LDA predicts that Al₂CoLaAg [P4/mmm, tetragonal] has an energy of formation of -0.26 eV/atom.
LAK predicts that AlMgPt₆ [Fm3̄m, cubic] has an energy of formation of -0.64 eV/atom.